AuSrBa<sub>4</sub> (P2<sub>1</sub>/m)
functional: DFT-r2SCAN
energy above hull: 42 meV/atom
cohesive energy: 2.49 eV/atom
density: 4.26 g/cm³
formation energy with spin-orbit coupling: -0.259 eV/atom

Pr<sub>2</sub>NCl<sub>3</sub> (Ibam)
functional: DFT-r2SCAN
remark: 4f levels left out
energy above hull: 0.0 meV/atom
density: 4.59 g/cm³

NbCaRbS<sub>4</sub> (P2<sub>1</sub>/m)
functional: r2SCAN+rVV10
energy above hull: 41 meV/atom
cohesive energy: 4.76 eV/atom
density: 2.94 g/cm³

V<sub>2</sub>CuO<sub>6</sub> (C2/c)
functional: DFT-r2SCAN
energy above hull: 7 meV/atom
cohesive energy: 5.48 eV/atom
density: 3.70 g/cm³

PuLaK<sub>2</sub>O<sub>4</sub> (P2/m)
functional: DFT-r2SCAN
energy above hull: 3 meV/atom
cohesive energy: 5.32 eV/atom
density: 6.07 g/cm³
formation energy with spin-orbit coupling: -2.781 eV/atom

KAgN<sub>2</sub>O<sub>6</sub> (P2<sub>1</sub>/c)
functional: DFT-r2SCAN
energy above hull: 0.0 meV/atom
cohesive energy: 3.72 eV/atom
density: 3.28 g/cm³
measured: KAgN2O6 (monoclinic): density = 3.219 g/cm³

IrTlNa<sub>2</sub>Cl<sub>8</sub> (P2/m)
functional: r2SCAN+rVV10
energy above hull: 58 meV/atom
cohesive energy: 3.15 eV/atom
density: 4.17 g/cm³
formation energy with spin-orbit coupling: -1.254 eV/atom

ZrPr<sub>2</sub>Cs<sub>2</sub>Se<sub>6</sub> (C2/m)
functional: r2SCAN+rVV10
remark: 4f levels left out
energy above hull: 30 meV/atom
density: 4.79 g/cm³

Cs2CeHo2Se6 (C2/m)
functional: r2SCAN+rVV10
remark: 4f levels left out
energy above hull: 20 meV/atom
density: 5.31 g/cm³

H<sub>3</sub>SI (R3m)
functional: r2SCAN+rVV10
energy above hull: 0.0 meV/atom
cohesive energy: 2.45 eV/atom
density: 3.07 g/cm³
formation energy with spin-orbit coupling: -0.140 eV/atom

NiP<sub>3</sub>O<sub>9</sub> (P-1)
functional: r2SCAN+U
energy above hull: 99 meV/atom
density: 3.09 g/cm³

Na<sub>3</sub>K<sub>3</sub>GeI<sub>8</sub> (R-3m)
functional: r2SCAN+rVV10
energy above hull: 21 meV/atom
cohesive energy: 2.76 eV/atom
density: 3.62 g/cm³
formation energy with spin-orbit coupling: -1.294 eV/atom

TbBaNaBr<sub>6</sub> (P-31c)
functional: r2SCAN+rVV10
remark: 4f levels left out
energy above hull: 46 meV/atom
density: 4.16 g/cm³

CuSe<sub>3</sub>Br (Pmna)
functional: DFT-r2SCAN
energy above hull: 17 meV/atom
cohesive energy: 2.75 eV/atom
density: 4.78 g/cm³

BaIBr (Pnma)
functional: r2SCAN+rVV10
energy above hull: 0.0 meV/atom
cohesive energy: 4.09 eV/atom
density: 5.16 g/cm³
formation energy with spin-orbit coupling: -2.361 eV/atom
measured: BaIBr (Pnma): density = 5.2 g/cm³ (single crystal, Eu-doped)

FeTl<sub>3</sub>Na<sub>3</sub>Br<sub>8</sub> (C2/m)
functional: r2SCAN+U+rVV10
energy above hull: 46 meV/atom
density: 4.87 g/cm³
formation energy with spin-orbit coupling: -1.195 eV/atom

Sn<sub>2</sub>Ga<sub>2</sub>Ca<sub>3</sub>SiO<sub>12</sub> (I4<sub>1</sub>/acd)
functional: DFT-r2SCAN
energy above hull: 0.0 meV/atom
cohesive energy: 5.50 eV/atom
density: 4.91 g/cm³
formation energy with spin-orbit coupling: -2.640 eV/atom

PdNa<sub>2</sub>Se<sub>2</sub> (Cmc2<sub>1</sub>)
functional: DFT-r2SCAN
energy above hull: 0.0 meV/atom
cohesive energy: 3.21 eV/atom
density: 4.58 g/cm³

C<sub>21</sub>H<sub>17</sub>N (P-1)
functional: r2SCAN+rVV10
energy above hull: 158 meV/atom
cohesive energy: 5.29 eV/atom
density: 1.30 g/cm³

TlCdVF6 (Imma)
functional: r2SCAN+U
energy above hull: 32 meV/atom
density: 5.76 g/cm³
formation energy with spin-orbit coupling: -2.666 eV/atom

Ag<sub>2</sub>Gd<sub>2</sub>TeSe<sub>3</sub> (Cm)
functional: r2SCAN+rVV10
energy above hull: 74 meV/atom
cohesive energy: 4.50 eV/atom
density: 7.17 g/cm³
formation energy with spin-orbit coupling: -1.307 eV/atom

C15H14Br2N2O3 (P-1)
functional: r2SCAN+rVV10
energy above hull: 307 meV/atom
cohesive energy: 4.87 eV/atom
density: 1.88 g/cm³

Au<sub>4</sub>I<sub>3</sub>Cl (Cmm2)
functional: r2SCAN+rVV10
energy above hull: 15 meV/atom
cohesive energy: 2.71 eV/atom
density: 8.32 g/cm³
formation energy with spin-orbit coupling: -0.061 eV/atom

Cr<sub>3</sub>ScMg<sub>2</sub>S<sub>8</sub> (R-3m)
functional: DFT-r2SCAN
energy above hull: 21 meV/atom
cohesive energy: 4.40 eV/atom
density: 3.07 g/cm³

RaH<sub>2</sub>Cl<sub>4</sub> (Fddd)
functional: r2SCAN+rVV10
energy above hull: 59 meV/atom
cohesive energy: 3.23 eV/atom
density: 3.33 g/cm³
formation energy with spin-orbit coupling: -1.574 eV/atom

Ra2HOAt (C2/m)
functional: r2SCAN+rVV10
energy above hull: 0.0 meV/atom
density: 7.16 g/cm³
formation energy with spin-orbit coupling: -1.775 eV/atom

NpCd<sub>2</sub>Na<sub>3</sub>S<sub>6</sub> (C2/m)
functional: DFT-r2SCAN
energy above hull: 47 meV/atom
cohesive energy: 3.55 eV/atom
density: 4.64 g/cm³
formation energy with spin-orbit coupling: -1.270 eV/atom

NiVSbO6 (P-31c)
functional: r2SCAN+U
energy above hull: 144 meV/atom
density: 5.67 g/cm³
formation energy with spin-orbit coupling: -1.715 eV/atom

AuFrS<sub>2</sub> (Cmcm)
functional: r2SCAN+rVV10
energy above hull: 39 meV/atom
density: 5.27 g/cm³
formation energy with spin-orbit coupling: -0.647 eV/atom

Ta<sub>2</sub>Co<sub>2</sub>LaSr<sub>3</sub>O<sub>12</sub> (Pm)
functional: r2SCAN+U
energy above hull: 0.0 meV/atom
density: 7.06 g/cm³
formation energy with spin-orbit coupling: -2.981 eV/atom

SnLi<sub>2</sub>F<sub>6</sub> (P-31m)
functional: DFT-r2SCAN
energy above hull: 0.0 meV/atom
cohesive energy: 4.29 eV/atom
density: 4.28 g/cm³
formation energy with spin-orbit coupling: -2.988 eV/atom

InCdLiSe<sub>3</sub> (Cm)
functional: r2SCAN+rVV10
energy above hull: 9 meV/atom
cohesive energy: 3.20 eV/atom
density: 4.90 g/cm³